Calculated properties

PBEsol+DMFT predicts that BaNiZnAs2(100) surface in I-4m2, #119 (t_film = 6.1 Å) has a γel of 13.155 mJ/(mol K²).
PBEsol+DMFT predicts that Pt5NiGe3 in Amm2, #38 (at a pressure of 6 GPa) has a γel of 5.238 mJ/(mol K²).
PBEsol+DMFT predicts that TaVTi4Ga2 in I4/mmm, #139 (-2% (001) biaxial strain) has a γel of 55.536 mJ/(mol K²).
PBEsol+DMFT predicts that HfZrOsCo in F-43m, #216 has a γel of 20.752 mJ/(mol K²).
PBEsol+DMFT gives CoFe6 in R-3m, #166 a γel of 51.457 mJ/(mol K²).
PBEsol+DMFT gives NiRhCo8Pt in Cm, #8 a γel of 188.1 mJ/(mol K²).
PBEsol+DMFT predicts that Zr3Pd2Ni2Bi2Sb2 in Pm has a γel of 12.42 mJ/(mol K²).
PBEsol+DMFT gives a nanosheet of ZrNiBi in Cmcm, #63 (number of layers: 1) a γel of 3.504 mJ/(mol K²).
PBEsol+DMFT gives Ti2GeO in R3m, #160 a γel of 9.548 mJ/(mol K²).
PBEsol+DMFT predicts that CoNi2Pd in P4/mmm, #123 (ε_biax = +2% in the (001) plane, all other strains zero) has a γel of 121.92 mJ/(mol K²).
PBEsol+DMFT gives SnMoS4 in Cm, #8 a γel of 5.136 mJ/(mol K²).
PBEsol+DMFT predicts that L21 VCo2Ga(110) surface (t_film = 8.0 Å) has a γel of 17.160 mJ/(mol K²).